Simulation summary

| Formula | Space group | System | Method | Result |
|---|---|---|---|---|
| CrFeCo4 | P-1 | - | PBEsol+DMFT | electronic specific-heat coefficient γ 27.624 mJ/(mol K²) |
| MoNi4P | P2_1/m | - | PET-OMat, harmonic, at constant volume, on a structure that the potential relaxed and DFT didn't | constant-volume heat capacity CV at 298 K (MLIP, harmonic approximation) 135.6 J/(mol K) |
| CaLa2SnN | P4/mmm | - | r2SCAN+rVV10 | energy above the convex hull 11 meV per atom; energy of cohesion 4.97 eV atom⁻¹; electronic DOS g(EF) 0.44 per eV per atom; unrenormalized Sommerfeld coefficient γ0 5.15 mJ/(mol K²); volumetric mass density 5.90 g/cm^3; ΔEf with SOC -1.180 eV atom⁻¹ |
| Ni3ZnC | Pm-3m | - | PBEsol+DMFT | electronic specific-heat coefficient γ 12.370 mJ/(mol K²) |
| Y2PtAu | Fm-3m | - | r2SCAN meta-GGA | energy above the convex hull 71 meV per atom; energy of cohesion 5.43 eV atom⁻¹; electronic DOS g(EF) 0.61 per eV per atom; unrenormalized Sommerfeld coefficient γ0 5.80 mJ/(mol K²); volumetric mass density 10.73 g/cm^3; ΔEf with SOC -1.087 eV atom⁻¹ |
| La2AgSi2 | P4/mbm | - | r2SCAN meta-GGA | energy above the convex hull 79 meV per atom; energy of cohesion 4.63 eV atom⁻¹; electronic DOS g(EF) 0.60 per eV per atom; unrenormalized Sommerfeld coefficient γ0 7.10 mJ/(mol K²); volumetric mass density 5.97 g/cm^3 |
| (100)-oriented CoGaGe surface | P4/nmm | 11.8 Å film | PBEsol+DMFT | electronic specific-heat coefficient γ 4.968 mJ/(mol K²) |
| Sr3Ag3Al2 | Pnma | - | r2SCAN meta-GGA | energy above the convex hull 16 meV per atom; energy of cohesion 2.93 eV atom⁻¹; electronic DOS g(EF) 0.56 per eV per atom; unrenormalized Sommerfeld coefficient γ0 10.56 mJ/(mol K²); volumetric mass density 4.85 g/cm^3 |